{"formula": "Ba2H3Br", "sg": "P-3m1", "xc": "r2SCAN meta-GGA", "rigidity modulus [GPa]": 18.1, "Young's modulus (Y) [GPa]": 45.7, "Poisson coefficient": 0.26, "mass per unit volume [g/cm^3]": 4.53, "bulk modulus [GPa]": 31.5, "universal elastic anisotropy index": 1.1}
{"formula": "Li2 N2 Ti1", "sg": "#164", "case": "-1.2% strain applied along the [1-100] axis", "xc": "TASK", "calculated smallest valence-to-conduction band gap at the same k-point [eV]": 2.008}
{"formula": "Li5 P3 Si1", "sg": "#9", "xc": "r2SCAN shifted to the HSE06 gap", "refractive index in the long-wavelength limit": 2.58, "high-frequency dielectric constant": 6.66, "index of refraction n for 589 nm light": 2.96, "long-wavelength birefringence": 0.285, "optical anisotropy Δn (589 nm)": 0.436, "photon energy at which the direct absorption coefficient reaches 1 μm⁻¹ [eV]": 2.14}
{"formula": "Cd2InBi5", "sg": "Cm", "xc": "r2SCAN+rVV10", "electronic density of states N(EF) with SO coupling [per eV per atom]": 0.41}
{"formula": "VMoP2", "sg": "P63/mmc", "xc": "AM05+SOC", "N(E) within ~0.2 eV of EF [states/eV per atom]": 0.540}
{"formula": "Al4 Ga2 Sr1", "sg": "#65", "xc": "r2SCAN meta-GGA", "principal component of the electric field gradient at the strontium site [×10²¹ V/m²]": 1.25, "η of the EFG at Sr": 0.71, "Sr quadrupolar coupling constant CQ (absolute value) [MHz]": 9.24, "highest zero-field quadrupole resonance frequency of the Sr nuclei [MHz]": 1.48, "principal component of the electric field gradient at the gallium site [×10²¹ V/m²]": 2.36, "η of the EFG at Ga": 0.58}
{"formula": "As1 Rb3 S11 Ta2", "sg": "#9", "xc": "r2SCAN+rVV10 shifted to the HSE06 gap", "photon energy at which the direct absorption coefficient reaches 1 μm⁻¹ [eV]": 2.85, "calculated E_onset − Eg [eV]": 0.08, "photon energy at which the direct absorption coefficient reaches 10 μm⁻¹ [eV]": 2.91, "α at 589 nm (direct transitions only) [per μm]": 0.00, "η_max of an ideal 0.5 μm thick solar cell (direct transitions only) [%]": 6.1}
{"formula": "Co7 Cu1", "sg": "#187", "xc": "HSE06 hybrid DFT", "remark": "doubtful: the cell isn't fully relaxed", "formation energy [eV per atom]": -0.02}
{"formula": "cinnabar HgTe", "case": "magnesium incorporated on the mercury sublattice, 1 in every 12 substituted", "xc": "rev-vdW-DF2", "remark": "doubtful: it includes the strain energy of another functional's geometry", "ΔE_sub [eV]": -1.15}
{"formula": "NaRhS2", "sg": "P-3m1", "xc": "r2SCAN meta-GGA", "formation energy [eV per atom]": -0.94}
{"formula": "Be1 Mg1 Se4 Zn2", "sg": "#156", "xc": "SevenNet-0 (machine-learned potential)", "frequency of the lowest Γ-point optical mode (negative values denote imaginary frequencies) [cm⁻¹]": 45.18}
{"formula": "Fe1 W3", "sg": "#65", "xc": "r2SCAN meta-GGA", "perceptual lightness L*": 80, "redness (a*)": 0.00, "CIELAB b*": 3, "C*ab": 3}
{"formula": "cubic In2O3", "case": "pair made of tungsten incorporated on the indium sublattice and carbon incorporated on the oxygen sublattice", "xc": "HSE06 hybrid DFT", "remark": "a level of C_O–W_In may be missing", "Eb (energy released on pairing) for C_O²⁺ + W_In³⁺ + 2 e⁻ → (C_O-W_In)³⁺ [eV]": 1.09, "Eb (energy released on pairing) for C_O²⁺ + W_In³⁺ + 4 e⁻ → (C_O-W_In)¹⁺ [eV]": 2.67}
{"formula": "Cu3 Rh1 Sr2", "sg": "#69", "xc": "r2SCAN meta-GGA", "worst-axis ρ0λ [×10⁻¹⁶ Ω m²]": 32.7}
{"formula": "C4 Si1 Ti1 V2", "sg": "#156", "case": "+2.25% strain applied along the [0001] axis", "xc": "DFT (PBEsol)", "frequency of the lowest Γ-point optical mode (negative values denote imaginary frequencies) [cm⁻¹]": 89.37}
{"formula": "Ba3 N2 O1 Zn1", "sg": "#123", "xc": "r2SCAN meta-GGA", "shortest Zn–N bond length [angstrom]": 1.82, "shortest Ba–O bond length [angstrom]": 2.58, "shortest Ba–N bond length [angstrom]": 2.76}